Computed values

Task: estimate the r2SCAN with HSE06 band edges result for antisite phosphorus on the silicon sublattice (P_Si) in BaSi7P10 [P1, No. 1] (at (0.67, 0.38, 0.17), Wyckoff 1a) (remark: further charges may be stable).
Answer: (1+/1-) charge transition level above the VBM 1.19 eV and (1+/1-) charge transition level below the CBM 0.19 eV

Q: What does r2SCAN meta-GGA give for TiRuSi [Ima2, No. 46]?
A: The average Bader volume per Ti atom is 9.6 Å3, the average Bader volume per Ru atom is 18.0 Å3 and the average Bader volume per Si atom is 14.7 Å3.

Q: What does r2SCAN+rVV10 give for InGa7Sb8 [F-43m] (at 600 K)?
A: The cubic force at classical thermal amplitudes (% of harmonic) is 25 and the Γ_4ph as a percentage of Γ_total for heat-carrying phonons is 28.

Q: What does r2SCAN+rVV10 give for a ZnTe(110)/ScNiBi(110) stack?
A: The work of interfacial separation is 1.56 J m⁻², the shortest film–substrate distance is 2.57 Å and the interfacial dipole energy is -0.0108 eV.

Q: What does r2SCAN+rVV10 give for an InGaP2(112) [zincblende (110)]/AgInS2(110) junction, coincidence cell 2 (remark: not checked against measurements)?
A: The Ev(InGaP2) - Ev(AgInS2) is 0.25 eV and the Ec(InGaP2) - Ec(AgInS2) is 0.84 eV.

Task: estimate the DD-RSH-CAM result for a lithium atom occupying a cadmium lattice site (Li_Cd) in Cd3Se2S [Cc, No. 9] (at (0, 0.08, 0), Wyckoff 4a) (remark: further charges may be stable).
Answer: (1+/1-) charge transition level above the VBM 0.39 eV and (1+/1-) charge transition level below the CBM 1.81 eV

Q: What does PET-OMAD-S (machine-learned potential) give for ZnIr2S4 [Fd-3m, No. 227] (remark: without LO-TO splitting)?
A: The highest-frequency Γ mode without LO–TO splitting is 407 cm^-1.

Q: What does r2SCAN meta-GGA give for Co2Al [Cmmm, No. 65]?
A: The elastic stiffness C44 is 151 GPa, the elastic stiffness C55 is 153 GPa and the elastic stiffness C66 is 70.7 GPa.

Q: What does r2SCAN meta-GGA give for Ba3PbMgUO9 [P4/nmm, No. 129]?
A: The K0 is 117 GPa.

Task: estimate the r2SCAN+U result for GaCrAsO6 [P42nm, No. 102].
Answer: magnitude of the Cr quadrupole coupling constant 35.3 MHz, highest pure quadrupole resonance frequency of chromium 17.8 MHz, electric field gradient Vzz at As -1.39 ×10²¹ V/m², asymmetry parameter of the electric field gradient at As 0.18, magnitude of the As quadrupole coupling constant 10.5 MHz and highest pure quadrupole resonance frequency of arsenic 5.26 MHz

Task: estimate the r2SCAN+U result for ScWO4 [Cmmm, No. 65].
Answer: vibrational Helmholtz free energy at 50 K 70 meV atom⁻¹, vibrational Helmholtz free energy at 100 K 69 meV atom⁻¹, vibrational Helmholtz free energy at 200 K 61 meV atom⁻¹, vibrational Helmholtz free energy at 298 K 46 meV atom⁻¹, vibrational Helmholtz free energy at 600 K -35 meV atom⁻¹ and vibrational Helmholtz free energy at 1000 K -198 meV atom⁻¹

Q: What does DD-RSH-CAM give for an oxygen vacancy (V_O) in scheelite-type YTaO4 (remark: further charges may be stable)?
A: The (2+/1+) charge transition level above the VBM is 4.25 eV, the (2+/1+) charge transition level below the CBM is 3.11 eV, the (1+/0) charge transition level above the VBM is 4.82 eV, the (1+/0) charge transition level below the CBM is 2.55 eV, the (0/1-) charge transition level above the VBM is 6.17 eV and the (0/1-) charge transition level below the CBM is 1.19 eV.

Task: estimate the r2SCAN+rVV10 result for Tl3LaSb2Se6 [C2/m, No. 12].
Answer: shortest Sb–Se bond length 2.87 Å, shortest La–Se bond length 2.99 Å and shortest Tl–Se bond length 3.22 Å

Task: estimate the r2SCAN meta-GGA result for Au3In2Sb2 [C2/m].
Answer: Bader partial charge averaged over Au sites -0.70 e, Bader partial charge averaged over In sites 0.72 e and Bader partial charge averaged over Sb sites 0.33 e

Q: What does r2SCAN+rVV10 give for VW3Se8 [P-6m2, No. 187] (T/K = 600)?
A: The intragrain lattice thermal conductivity along a for a grain size of 100 nm is 14 W/(m·K), the intragranular κ_lat along the b axis (grain size 100 nm) is 14 W/(m·K) and the lattice thermal conductivity along the c axis within a single 100 nm grain is 0.25 W/(m·K).

Task: estimate the r2SCAN meta-GGA result for LaNi3Cu2 [P6/mmm, No. 191] (biaxially strained by -1.2% in the (0001) plane).
Answer: lowest optical phonon frequency at Γ (imaginary shown as negative) 49.28 cm^-1

Q: What does r2SCAN meta-GGA give for NpOSe [P4/nmm, No. 129]?
A: The size of the spin moment per neptunium atom with spin-orbit interaction included is 2.61 Bohr magnetons and the spin contribution to the total magnetic moment with SOC is 2.88 μB per formula unit.

Task: estimate the r2SCAN+U result for Li3Ni2Fe3O8 [P4332, No. 212].
Answer: K0 155 GPa

Q: What does r2SCAN meta-GGA give for elpasolite Rb2KCuF6?
A: The ΔHf is -2.58 eV/atom.

Task: estimate the r2SCAN meta-GGA result for the silicon-vacancy pair (Si_Ga–V_N) in GaN.
Answer: association energy (energy released on pairing) for Si_Ga (q = +1) + V_N (q = +1) ⇌ (Si_Ga-V_N) (q = +2) -1.31 eV, association energy (energy released on pairing) for Si_Ga (q = +1) + V_N (q = 0) ⇌ (Si_Ga-V_N) (q = +1) -0.56 eV and association energy (energy released on pairing) for Si_Ga (q = +1) + V_N (q = -1) ⇌ (Si_Ga-V_N) (q = 0) -0.19 eV

Task: estimate the HSE06 hybrid DFT result for the silicon-zinc pair (Si_Sb–Zn_Ga) in GaSb.
Answer: net spin magnetic moment ms at defect charge -2 0 Bohr magnetons

Task: estimate the HSE06 hybrid DFT result for cubic perovskite AgNiF3 [Pm-3m].
Answer: D_calc 5.888 g/cm^3, average distance from each atom to its closest neighbor 2.155 Å, unit-cell parameter a 3.980 Å and average distance from the Ag site to its 12 nearest neighbors 2.814 Å
Measurements on AgNiF3 (Pm-3m) find a = 3.936 Å (cubic perovskite).

Task: estimate the r2SCAN with spin–orbit coupling result for free holes in Sc3TaO7 [C2221, No. 20].
Answer: Seebeck coefficient α for a doping density of 1e+18/cm³ at 300 K 641 uV/K, Seebeck coefficient α for a doping density of 1e+19/cm³ at 300 K 444 uV/K, Seebeck coefficient α for a doping density of 1e+20/cm³ at 300 K 259 uV/K and Seebeck coefficient α for a doping density of 1e+21/cm³ at 300 K 107 uV/K

Q: What does r2SCAN meta-GGA give for La3Fe4Ga4 [I-43m, No. 217]?
A: The Fermi-level DOS projected onto La 5d orbitals (per eV per La atom) is 0.53, the Fermi-level DOS projected onto La 4f orbitals (per eV per La atom) is 0.053, the Fermi-level DOS projected onto Fe 3d orbitals (per eV per Fe atom) is 0.51, the Fermi-level DOS projected onto Ga 4s orbitals (per eV per Ga atom) is 0.011 and the Fermi-level DOS projected onto Ga 4p orbitals (per eV per Ga atom) is 0.28.